Simulation summary

1. Ca₂Cu₃AlPb₄ (No. 115): TM (remark: doubtful: it includes the strain energy of another functional's geometry) formation enthalpy -0.04 eV per atom
2. LaPdSn₂ (No. 63): PBEsol formation enthalpy -0.83 eV per atom
3. AuAl (No. 140): HSE06 (remark: doubtful: it includes the strain energy of another functional's geometry) formation enthalpy -0.34 eV per atom; vs measured: AuAl (β): formation enthalpy = -77.4 kJ/mol
4. Sr₅Mg₂In (No. 55): r²SCAN formation enthalpy -0.15 eV per atom
5. LaPtCu₂ (No. 160): PET-OMat-S (machine-learned potential) formation enthalpy -0.51 eV per atom
6. HgSnN₂ (No. 122): PBEsol+SOC formation enthalpy 0.44 eV per atom
7. Pd₂Au₆Bi (No. 12): r²SCAN formation enthalpy -0.05 eV per atom
8. Hf2NiSi3 (Fmmm): r²SCAN formation enthalpy -0.68 eV per atom
9. half-Heusler TiNiSb: r²SCAN+rVV10, corrected for spin-orbit coupling formation enthalpy -0.56 eV per atom
10. Hf₃NiO (No. 63): HSE06 formation enthalpy -1.29 eV per atom
11. YS₂ (No. 12): r²SCAN formation enthalpy -2.01 eV per atom
12. LiInMn₄Rh₆ (No. 139): optB88-vdW (remark: doubtful: it includes the strain energy of another functional's geometry) formation enthalpy -0.20 eV per atom
13. KCd(OCN)₃ (No. 62): r²SCAN formation enthalpy -0.81 eV per atom
14. KRhSnO₄ (No. 74): r²SCAN formation enthalpy -1.43 eV per atom
15. RaLuCuSe₃ (No. 63): r²SCAN+rVV10 formation enthalpy -1.77 eV per atom
16. Th2NSbO (I-4m2): PBEsol formation enthalpy -2.26 eV per atom
17. LaPt2B2C (I4/mmm): r²SCAN formation enthalpy -0.72 eV per atom
18. ZrSnS₂TeSe (No. 6), 1:1 superlattice: vdW-DF2 (remark: doubtful: it includes the strain energy of another functional's geometry) formation enthalpy -0.77 eV per atom
19. Li₂SrOs₂O₇ (No. 139): r²SCAN formation enthalpy -1.81 eV per atom
20. MgZnS₂ (No. 160): HSE06 (remark: doubtful: it includes the strain energy of another functional's geometry) formation enthalpy -1.23 eV per atom
21. GeTe₂ (No. 156): r²SCAN+D4 formation enthalpy 0.00 eV per atom
22. C₈H₂₂I₆N₂Pb (No. 14): r²SCAN+rVV10 formation enthalpy -0.27 eV per atom
23. MgLa₃O (No. 221): PBEsol formation enthalpy -1.26 eV per atom
24. La₄Ni₄Ga₄H (No. 121), spin polarisation off: r²SCAN formation enthalpy -0.56 eV per atom
25. NaSrZrSbO₆ (No. 216): r²SCAN formation enthalpy -2.69 eV per atom
26. CaRhSi4 (C2/m): r²SCAN formation enthalpy -0.47 eV per atom
27. Mo₆IrAl (No. 200): HSE06 formation enthalpy -0.15 eV per atom
28. Mn₄FeSiB₂ (No. 140): r²SCAN formation enthalpy -0.37 eV per atom
29. CoF2 (P42/mnm): vdW-DF2 formation enthalpy -2.13 eV per atom; vs measured: formation enthalpy = -671.5 kJ/mol (tetragonal, 298 K)
30. Rb₂SiO₃ (No. 14): r²SCAN formation enthalpy -2.50 eV per atom; vs measured: Rb2SiO3 (phase not stated): formation enthalpy = -366.38 kcal/mol (298 K)
31. MgFe₂RuC (No. 123): r²SCAN formation enthalpy 0.07 eV per atom
32. AlGaPBi (No. 9): r²SCAN formation enthalpy -0.26 eV per atom